## hexagonal tin niobium sulfide SnNbS2 (P63/mmc)
DFT (r2SCAN) results
unit-cell volume (Z = 2): 169.1 Å³
volume per atom: 21.14 Å³

## L12 Al3Li
PET-MAD-S 1.6 (machine-learned potential) results
unit-cell volume (4 atoms): 64.00 Å³
volume per atom: 16.00 Å³

## monoclinic sodium copper nickel fluoride NaCuNiF6 (P21)
r2SCAN+U results
unit-cell volume: 212.0 Å³
number of atoms in the cell: 18
volume per atom: 11.78 Å³

## SrMg2Ti2O7 (Imm2)
hybrid DFT (HSE06) results
unit-cell volume (24 atoms): 265.7 Å³

## orthorhombic hafnium tantalum nitride HfTaN2 (Amm2)
DFT (r2SCAN) results
unit-cell volume (Z = 6): 265.6 Å³

## CaSn2ZnS4 (P4mm)
rev-vdW-DF2 results
unit-cell volume: 184.0 Å³
number of atoms in the cell: 8

## cubic nickel (Fm-3m)
DFT (LDA) results
unit-cell volume: 40.17 Å³
number of atoms in the cell: 4

## monoclinic Al5N2P2Sb (Cm)
DFT-PBEsol results
unit-cell volume: 334.3 Å³
number of atoms in the cell: 20

## trigonal vanadium ruthenium hafnium nitride VRu2HfN4 (P3m1)
PET-OMat-S (machine-learned potential) results
unit-cell volume (8 atoms): 83.67 Å³

## tetragonal Ga4NP2Sb (P-4m2)
TM results
unit-cell volume (8 atoms): 155.0 Å³

## monoclinic Cu2HgSe3SnTe (Cm)
optPBE-vdW results
unit-cell volume: 439.3 Å³
number of atoms in the cell: 16
volume per atom: 27.45 Å³

## Na2Ti4O9 (C2/m)
DFT (r2SCAN) results
unit-cell volume: 348.6 Å³
number of formula units Z: 2

## trigonal LuO6SbSn (P312)
hybrid DFT (HSE06) results
unit-cell volume (Z = 1): 114.6 Å³
volume per atom: 12.73 Å³

## monoclinic SSe3SnZr (Cm)
PET-MAD-S 1.6+D3(BJ) (machine-learned potential) results
unit-cell volume (12 atoms): 302.4 Å³
volume per atom: 25.20 Å³

## orthorhombic strontium plumbate (Imma)
DFT-PBE results
unit-cell volume: 309.9 Å³
number of formula units Z: 4
volume per atom: 15.49 Å³

## KLaIn2I6 (R3)
PET-OMAD-S+D3(BJ) (machine-learned potential) results
remark: doubtful: it relaxed to a cell whose proportions differ from the given one's by over 8%
unit-cell volume (hexagonal axes): 1245 Å³
number of atoms in the cell: 30

## cubic intermetallic AgCu2Ga (F-43m)
DFT-PBEsol results
unit-cell volume (16 atoms): 217.1 Å³

## Ga8Sb7P (P3m1)
DFT (r2SCAN) results
unit-cell volume: 441.9 Å³
number of formula units Z: 1

## orthorhombic Bi2Se2Te (Immm)
vdW-DF-C09 results
remark: doubtful: it relaxed to a cell whose proportions differ from the given one's by over 8%
unit-cell volume (10 atoms): 328.7 Å³
volume per atom: 32.87 Å³

## tetragonal CdFe2PSi (I4mm)
r2SCAN-L results
unit-cell volume (Z = 2): 137.3 Å³

## trigonal C4Cr2SiTi (P3m1)
DFT (r2SCAN) results
unit-cell volume: 87.07 Å³
number of formula units Z: 1

## orthorhombic O8Si3Ti (Cmmm)
DFT-PBEsol results
unit-cell volume: 203.6 Å³
number of atoms in the cell: 24

## LuRuB2 (Pnma)
DFT (r2SCAN) results
unit-cell volume: 190.6 Å³
number of atoms in the cell: 16
volume per atom: 11.91 Å³

## orthorhombic niobium metal (Cccm)
OFR2 results
unit-cell volume (12 atoms): 217.3 Å³
volume per atom: 18.11 Å³